Calculated properties

Within r2SCAN, KGdPdO3 (C2/m) (at 300 K) is found to have a median free path of the heat carriers of 28 nm, a median phonon group velocity (heat-carrying modes) of 2.8 km/s and a median lifetime of the phonons responsible for heat conduction of 10 ps.
Within r2SCAN+rVV10, CsRbAuSb (P21/m) (at 300 K) is found to have a median free path of the heat carriers of 9.7 nm, a median phonon group velocity (heat-carrying modes) of 1.2 km/s and a median lifetime of the phonons responsible for heat conduction of 7.5 ps.
Within r2SCAN, HfZr2Pt4Sb4 (I-42m) (at 600 K) is found to have a median free path of the heat carriers of 49 nm, a median phonon group velocity (heat-carrying modes) of 2.1 km/s and a median lifetime of the phonons responsible for heat conduction of 17 ps.
rhombohedral Ba3Rh2O9 (R-3c, rhombohedral) (300 K) was studied in r2SCAN, where its median free path of the heat carriers equals 14 nm, its median phonon group velocity (heat-carrying modes) equals 2.3 km/s and its median lifetime of the phonons responsible for heat conduction equals 6.5 ps.
hexagonal ordered Ge0.5Si0.5 (P-6m2, hexagonal) (300 K) was studied in r2SCAN, where its median free path of the heat carriers equals 800 nm, its median phonon group velocity (heat-carrying modes) equals 3.4 km/s and its median lifetime of the phonons responsible for heat conduction equals 220 ps.
Within r2SCAN, Mg30CdZnO32 (P4/mmm) (at 300 K) is found to have a median free path of the heat carriers of 270 nm, a median phonon group velocity (heat-carrying modes) of 5.8 km/s and a median lifetime of the phonons responsible for heat conduction of 51 ps.
Ba4Fe2S4I5 (I4/m) (at 600 K) was studied in r2SCAN+rVV10, where its median free path of the heat carriers equals 3.9 nm, its median phonon group velocity (heat-carrying modes) equals 1.7 km/s and its median lifetime of the phonons responsible for heat conduction equals 3.0 ps.
Within r2SCAN, rhombohedral Cs2B12Cl12 (R-3, rhombohedral) (300 K) is found to have a median free path of the heat carriers of 5.2 nm, a median phonon group velocity (heat-carrying modes) of 1.1 km/s and a median lifetime of the phonons responsible for heat conduction of 4.7 ps.
orthorhombic BaPdO2 (Cmcm, orthorhombic) (600 K) was studied in r2SCAN, where its median free path of the heat carriers equals 8.6 nm, its median phonon group velocity (heat-carrying modes) equals 2.4 km/s and its median lifetime of the phonons responsible for heat conduction equals 4.1 ps.
Within r2SCAN+U, tetragonal Rb2NiF4 (I4/mmm, tetragonal) (300 K) is found to have a median free path of the heat carriers of 27 nm, a median phonon group velocity (heat-carrying modes) of 2.2 km/s and a median lifetime of the phonons responsible for heat conduction of 7.9 ps.
SrMnAsF (P4/nmm) (at 600 K) was studied in r2SCAN, where its median free path of the heat carriers equals 12 nm, its median phonon group velocity (heat-carrying modes) equals 2.4 km/s and its median lifetime of the phonons responsible for heat conduction equals 4.7 ps.
Within r2SCAN, trigonal Ba3Zn3(TeO6)(PO4)2 (P321, trigonal) (300 K) is found to have a median free path of the heat carriers of 33 nm, a median phonon group velocity (heat-carrying modes) of 2.4 km/s and a median lifetime of the phonons responsible for heat conduction of 9.7 ps.
Within r2SCAN, monoclinic Na4ScSbO6 (C2, monoclinic) (300 K) is found to have a median free path of the heat carriers of 32 nm, a median phonon group velocity (heat-carrying modes) of 3.9 km/s and a median lifetime of the phonons responsible for heat conduction of 8.1 ps.
rhombohedral Ca2Pd3O8 (R-3m, rhombohedral) (600 K) was studied in r2SCAN, where its median free path of the heat carriers equals 35 nm, its median phonon group velocity (heat-carrying modes) equals 3.3 km/s and its median lifetime of the phonons responsible for heat conduction equals 9.6 ps.
tetragonal PtGaTaO6 (P4_2nm, tetragonal) (300 K) was studied in r2SCAN, where its median free path of the heat carriers equals 94 nm, its median phonon group velocity (heat-carrying modes) equals 3.1 km/s and its median lifetime of the phonons responsible for heat conduction equals 25 ps.
Within r2SCAN+rVV10, orthorhombic ordered CaSe0.8S0.2 (Immm, orthorhombic) (300 K) is found to have a median free path of the heat carriers of 45 nm, a median phonon group velocity (heat-carrying modes) of 2.7 km/s and a median lifetime of the phonons responsible for heat conduction of 17 ps.